DFT results

r2SCAN gives Y3PdZn3 (Imm2) a net magnetic moment μ of 0.07 μ_B/atom.

r2SCAN gives K3Cu2O4 (No. 63) (at 300 K) a κph ∥ a of 2.4 W/mK, a phonon thermal conductivity along b of 1.6 W/mK and a κL,c of 3.6 W/mK.

HSE06 predicts that a copper-on-carbon substitution in Si2(CN2)N2 (No. 41) has a (0/1−) level relative to the valence band maximum of 2.28 eV, a (0/1−) level's depth below the conduction band minimum of 3.51 eV, a (1−/2−) level relative to the valence band maximum of 3.53 eV, a (1−/2−) level's depth below the conduction band minimum of 2.26 eV, a (2−/3−) level relative to the valence band maximum of 3.83 eV and a (2−/3−) level's depth below the conduction band minimum of 1.96 eV.

vdW-DF2 gives CsRbNa2S2 (No. 99) an average electron effective mass of 0.27 m0.

r2SCAN + SOC gives AgP2 (No. 14) (remark: The undoped crystal's own electrons and holes change the coefficient by 10 μV/K or more up to 10¹⁸ per cm³ at 900 K, and the second set's often at heavier doping and lower temperature too. Those values hang on the gap, and on giving electrons and holes the same relaxation time. r2SCAN usually makes a gap too narrow. HSE06 gives these bands a gap of 1.23 eV) an electrical conductivity per relaxation time σ/τ of the undoped material at 600 K of 0.0019 ×10¹⁸ per Ω m s and an electrical conductivity per relaxation time σ/τ of the undoped material at 900 K of 0.052 ×10¹⁸ per Ω m s.

r2SCAN+U predicts that o-ErMnO3 has a shear modulus G of 80.1 GPa, an E of 209 GPa, a ν of 0.31, a theoretical density of 8.07 g cm⁻³, a bulk modulus of 180 GPa and a universal elastic anisotropy index of 0.23. Experimentally, ErMnO3 (hexagonal, P63cm) has a density of 7.282 g/cm³ (X-ray diffraction).

PBEsol predicts that the (11-20) surface of Ag2AuIn (P3m1) (9.0 Å film) has a calculated energy gap of 0.00 eV.

r2SCAN+rVV10 gives Rb3Y2US6 (No. 12) a heat of formation of -2.03 eV atom⁻¹.

r2SCAN gives NaPb2IO6(001) (No. 14) (top layer Pb, then O, from the bulk band edges) a surface electron affinity of 2.36 eV.

r2SCAN gives ZrSe2 (P21/m) a main component Vzz of the EFG tensor at Zr of -5.17 ×10²¹ V/m², a ηQ(Zr) of 0.33, a Zr quadrupolar coupling constant CQ (absolute value) of 22.0 MHz and a max. NQR freq. (Zr) of 6.46 MHz.

r2SCAN+rVV10 predicts that PbEuI4 (C2/m) has a n(I 5p) per atom summed over filled states of 5.3 and an occupied I 5p band centre relative to the VBM of -3.74 eV.

r2SCAN predicts that MgRhF6(01-12) (No. 148) (top layer half a layer of F, then 2 F and MgRh, from the bulk band edges) has a surface electron affinity of 7.92 eV.

SevenNet-0 (machine-learned potential) gives KBiSTe (No. 160) a C44 of 12.61 GPa, a Poisson's ratio (Voigt–Reuss–Hill average) of 0.319, a polycrystalline longitudinal elastic wave velocity vl of 2.868 km s⁻¹, a polycrystalline shear wave velocity of 1.479 km s⁻¹ and a Debye temperature from elastic constants of 153.8 K.

r2SCAN gives LaPdSn4 (No. 63) an electronic DOS at the Fermi energy of 0.46 per eV per atom.

HSE06 predicts that LiHfPtTl (F-43m) has a calculated energy gap of 1.29 eV.

r2SCAN gives D022 TaPd3(112) (No. 139) (top layer TaPd3, then TaPd3) a surface energy γ of 2.02 J m-2.

HSE06 predicts that a cobalt-on-tin substitution in CuAlSnSe4 (No. 82) has a (1−/2−) level relative to the valence band maximum of 0.71 eV and a (1−/2−) level's depth below the conduction band minimum of 0.88 eV.

r2SCAN+U predicts that Ba2CoO4(101) (No. 62) (top layer 2 O, then Ba) has a surface energy γ of 0.73 J m-2.

PET-MAD-S 1.6 (machine-learned potential) gives Ba2P (No. 139) (on the lattice of Ba2As) a minimum optical phonon frequency ω_min at the Γ point (imaginary modes negative) of 19.54 cm⁻¹.

HSE06 gives N on Al's site in GaAl3N4 (Pmn21) (site 2a at 0 0.83 0.5) a (2+/1+) level relative to the valence band maximum of 1.27 eV, a (2+/1+) level's depth below the conduction band minimum of 3.70 eV, a (1+/0) level relative to the valence band maximum of 2.25 eV, a (1+/0) level's depth below the conduction band minimum of 2.71 eV, a (0/1−) level relative to the valence band maximum of 2.70 eV and a (0/1−) level's depth below the conduction band minimum of 2.27 eV.

r2SCAN+U gives Rb2MnTeO6 (No. 163) an electron effective mass mn* (density of states) of 11 m0, an electron effective density of states (Nc) at 300 K of 8.9e+20 per cm³, an energy difference from the first conduction band to the next with the same spin of 0.00 eV, an effective mass of a hole (m*h) of 11 m0, a hole DOS effective mass of 11 m0 and an effective DOS Nv (T = 300 K) of 8.7e+20 per cm³.

r2SCAN+rVV10 with HSE06 band edges gives a fluorine-on-oxygen substitution in ScOCl (No. 59) (remark: further charges may be stable) a number of singly occupied orbitals in the +1 charge state of 0.00, a number of singly occupied orbitals in the 0 charge state of 1 and a number of singly occupied orbitals in the -1 charge state of 0.00.

r2SCAN+rVV10 with HSE06 band edges predicts that a missing sulfur atom in Mg4Te3S (No. 31) (remark: further charges may be stable) has a (2+/0) level relative to the valence band maximum of 1.28 eV, a (2+/0) level's depth below the conduction band minimum of 2.06 eV, a (0/1−) level relative to the valence band maximum of 3.05 eV and a (0/1−) level's depth below the conduction band minimum of 0.28 eV.

r2SCAN gives YPd4CuZn2 (No. 166) an ε″ (interband, 0.5 eV) of 76, an ε″ (interband, 0.75 eV) of 40, an ε″ (interband, 1 eV) of 28, an ε″ (interband, 1.25 eV) of 24, an ε″ (interband, 1.5 eV) of 19 and an ε″ (interband, 2 eV) of 14.

r2SCAN predicts that La2Mg16Zn (No. 160) has a heat of formation of -0.09 eV atom⁻¹.

r2SCAN+rVV10 gives Cu2HgI3Cl (Cm) an average Bader volume per Cu atom of 16.1 Å³, an average Bader volume per Hg atom of 27.4 Å³, an average Bader volume per I atom of 40.7 Å³ and an average Bader volume per Cl atom of 30.3 Å³.

HSE06 predicts that NaBaHgSb (No. 216) has a bulk modulus B of 26 GPa.

r2SCAN predicts that Sc2HfTaN4 (P2/m) has a heat of formation of -1.91 eV atom⁻¹.

r2SCAN predicts that BaPtSi (P213) has a shear modulus G of 31.3 GPa, an E of 83.2 GPa, a ν of 0.33, a theoretical density of 8.04 g cm⁻³, a bulk modulus of 80.8 GPa and a universal elastic anisotropy index of 0.15.

HSE06 gives BeCN2 (No. 122) (+1.5% biaxial strain in the (001) plane) an a of 7.874 Å, a unit-cell edge length c of 4.990 Å, a theoretical density of 2.105 g cm⁻³, an average nearest-neighbor distance of 1.347 Å, a minimum distance from C to its nearest neighbors of 1.219 Å and a distance from carbon to the furthest atom in its first coordination sphere of 1.219 Å.

r2SCAN + SOC predicts that HgSnS (No. 11) (remark: The undoped crystal's own electrons and holes change the coefficient by 10 μV/K or more up to 10²⁰ per cm³ at 300 K, up to 10²⁰ at 600 K and up to 10²⁰ at 900 K, and the second set's often at heavier doping and lower temperature too. Those values hang on the overlap, and on giving electrons and holes the same relaxation time. r2SCAN can close a real gap. HSE06 gives these bands no gap) has a σ/τ (no doping, third principal direction, T = 300 K) of 3.8 ×10¹⁸ per Ω m s, a σ/τ (no doping, third principal direction, T = 600 K) of 5.4 ×10¹⁸ per Ω m s and a σ/τ (no doping, third principal direction, T = 900 K) of 7.9 ×10¹⁸ per Ω m s.

r2SCAN gives a neutral missing arsenic atom (next to 2 Al and 2 In) in In3AlAs4 (No. 38) (32-atom cell) a total magnetization of the cell of 1 μ_B and a largest local spin magnetic moment μ_spin of 0.120 μ_B.